Calculated properties

When FeRh4 (I4/mmm) is calculated with DFT (PBEsol) (remark: not the ground state), the magnetic moment per formula unit is 2.40 μB.
When Zr3MoCdAl2 (Pmmm) is calculated with DFT (r2SCAN), the net moment is 0.00 μB per formula unit.
We ran vdW-DF-cx on NaCu2TaSe4 (I-42m) and found that its magnetic moment is 0.00 μB per formula unit.
When Na3VSe4 (I-43m) is calculated with r²SCAN+rVV10, the magnetic moment is 0.00 μB/formula unit.
When IrNiCu (Fmm2) is calculated with optB88-vdW (remark: doubtful; another spin order may be lower), the total spin moment is 0.61 μB/formula unit.
When Cr4MnAl2 (I4/mmm) is calculated with DFT (r2SCAN), the total spin moment per formula unit is 0.00 μB.
We ran DFT (r2SCAN) on AuCu3-type YbTl3 and found that its total magnetic moment is 0.00 μB/formula unit.
We ran DFT (r2SCAN) on Mn4NbN4 (P-42m) (remark: the magnetic order is undecided) and found that its total spin moment is 0.00 μB per formula unit.
When Pt2Te (Fm-3m) is calculated with r²SCAN+rVV10, the total magnetic moment is 0.00 μB per formula unit.
We ran DFT (r2SCAN) on La5Ga3 (C2/m) and found that its net magnetic moment is 0.00 μB per formula unit.
When Sr2NbRuO6 (C2/m) is calculated with DFT (PBEsol) (remark: another spin order may be lower), the magnetic moment is 0.99 μB per formula unit.
When ScPd3H2 (I4/mmm) is calculated with DFT (r2SCAN), the total magnetic moment is 0.00 μB/formula unit.
When Mg3Ni4Al8 (Fm-3m) is calculated with DFT (PBEsol), the magnetic moment per formula unit is 0.00 μB.
When YRuSi (Pnma) is calculated with DFT (r2SCAN), the net moment per formula unit is 0.00 μB.
We ran DFT (r2SCAN) on Mn6UO12 (P-1) and found that its net moment is 8.00 μB per formula unit.
When Na5FeGe2O8 (C2) is calculated with PBE+U (remark: another spin order may be lower), the total spin moment is 4.99 μB/formula unit.
We ran DFT (r2SCAN) on SnSi2O6 (C2/c) and found that its total magnetic moment is 0.00 μB per formula unit.
We ran DFT (r2SCAN) on EuAu2F8 (I422) and found that its total spin moment is 7.00 μB per formula unit.
We ran PBEsol+SOC on VSTe (P3m1) (remark: other calculations of this phase find no net moment) and found that its magnetic moment per formula unit is 1.11 μB.
When CrTiF5 (Immm) is calculated with DFT (r2SCAN) (remark: another spin order may be lower), the total magnetic moment is 5.00 μB per formula unit.
When MgCrB4 (P6/mmm) is calculated with DFT (r2SCAN), the total spin moment is 0.00 μB/formula unit.
We ran r²SCAN+D4 on silver triflate (R-3) and found that its net magnetic moment is 0.00 μB per formula unit.
We ran DFT (PBE) on La6Fe6As12P5 (Fmm2) and found that its net moment is 0.00 μB/formula unit.
We ran DFT (r2SCAN) on tantalum diselenide (C2/m) and found that its magnetic moment is 0.00 μB per formula unit.